Compound; Symmetry; Case; expt.; Theory; Remark; Result
NbSc2LiO6; R3; +1.5% equibiaxial strain in (0001); -; HSE06+BSE; -; "EB of the lowest-lying direct exciton 1.122 eV; energy of the first bright exciton 4.645 eV; BSE refractive index at 589 nm 2.197"
RbCs3N6Cl2; P4; -; -; HSE06+BSE; -; "EB of the lowest-lying direct exciton 2.595 eV; BSE refractive index at 589 nm 1.779"
TaAlCa2O6; Fm-3m; -; -; G0W0+BSE; -; "EB of the lowest-lying direct exciton 0.860 eV; BSE refractive index at 589 nm 2.022"
Ta2PbO2F8; P-1; fixed PbV2O2F8 cell; -; HSE06+BSE; -; "EB of the lowest-lying direct exciton 2.397 eV; BSE refractive index at 589 nm 1.845"
titanium dioxide(B); -; +1% strain applied along the [010] axis; "unstrained TiO2 (phase not stated): refractive index = 2.71; unstrained TiO2 (rutile, P42/mnm): exciton binding energy = 4 meV (1.6 K, approximate, 1s exciton peak below main edge, wavelength-modulated optical absorption)"; HSE06+BSE; -; "EB of the lowest-lying direct exciton 0.529 eV; energy of the first bright exciton 4.004 eV; BSE refractive index at 589 nm 2.460"
scheelite SrWO4; I41/a; -; refractive index = 1.8719 (at 589 nm, along c); HSE06+BSE; -; "EB of the lowest-lying direct exciton 1.808 eV; energy of the first bright exciton 4.486 eV; BSE refractive index at 589 nm 1.954"
Ta2YLaO8; P2; +1.2% shear deformation between [010] and [001]; -; HSE06+BSE; doubtful; "EB of the lowest-lying direct exciton 0.979 eV; BSE refractive index at 589 nm 2.176"
HfFr2H6; P-3m1; -; -; HSE06+BSE; -; "EB of the lowest-lying direct exciton 1.507 eV; energy of the first bright exciton 1.824 eV"